r2SCAN+U predicts that Mg$_2$MnSbO$_6$ in P1 has a distance to the convex hull of 30 meV per atom, a mass per unit volume of 5.03 g/cm^3 and a formation energy with SOC of -2.323 eV atom⁻¹.
r²SCAN gives MgMoN2 in P63/mmc a distance to the convex hull of 0.0 meV per atom, an E$_{coh}$ of 5.30 eV atom⁻¹ and a mass per unit volume of 6.38 g/cm^3.
r²SCAN gives Tb3CuSnSe7 in P63, No. 173 (remark: 4f levels left out) a distance to the convex hull of 17 meV per atom, a mass per unit volume of 6.85 g/cm^3 and a formation energy with SOC of -1.494 eV atom⁻¹. Experimentally, it has a density of 7.0319 g/cm³ (hexagonal, calculated from lattice parameters).
r²SCAN predicts that YbMgH$_4$ (ytterbium magnesium hydride) in Cmc2$_1$ has a distance to the convex hull of 38 meV per atom, an E$_{coh}$ of 2.64 eV atom⁻¹, a mass per unit volume of 5.25 g/cm^3 and a formation energy with SOC of -0.452 eV atom⁻¹.
r2SCAN+U predicts that Ni$_2$Mn$_3$V(PO$_4$)$_6$ in P1 has a distance to the convex hull of 54 meV per atom and a mass per unit volume of 3.56 g/cm^3.
r2SCAN+rVV10 gives CsLiTiBr$_6$ (cesium lithium titanium bromide) in P312 a distance to the convex hull of 71 meV per atom, an E$_{coh}$ of 3.37 eV atom⁻¹ and a mass per unit volume of 3.50 g/cm^3.
r²SCAN gives Cs3RbF4 in I4/mmm a distance to the convex hull of 8 meV per atom, an E$_{coh}$ of 3.64 eV atom⁻¹ and a mass per unit volume of 4.46 g/cm^3.
r²SCAN predicts that CaMg$_5$P$_4$ (calcium magnesium phosphide) in P-3m1 has a distance to the convex hull of 21 meV per atom, an E$_{coh}$ of 3.38 eV atom⁻¹ and a mass per unit volume of 2.31 g/cm^3.
r²SCAN predicts that BaTcH9 in P63/mmc has a distance to the convex hull of 0.0 meV per atom, an E$_{coh}$ of 2.96 eV atom⁻¹ and a mass per unit volume of 3.58 g/cm^3.
r2SCAN+rVV10 gives Rb$_3$LiTh$_2$Te$_6$ (rubidium lithium thorium telluride) in C2/m a distance to the convex hull of 11 meV per atom, an E$_{coh}$ of 4.07 eV atom⁻¹, a mass per unit volume of 5.38 g/cm^3 and a formation energy with SOC of -1.415 eV atom⁻¹.
r²SCAN predicts that rhombohedral PbNb$_2$O$_6$ in R3m has a distance to the convex hull of 7 meV per atom, an E$_{coh}$ of 6.24 eV atom⁻¹, a mass per unit volume of 6.55 g/cm^3 and a formation energy with SOC of -2.565 eV atom⁻¹. In experiments on PbNb2O6 (R3m), the density is 6.48 g/cm³ (changbaiite).
r2SCAN+rVV10 predicts that K$_3$Ce$_2$ScS$_6$ (potassium cerium scandium sulfide) in C2/m has a distance to the convex hull of 23 meV per atom, an E$_{coh}$ of 4.94 eV atom⁻¹ and a mass per unit volume of 3.35 g/cm^3.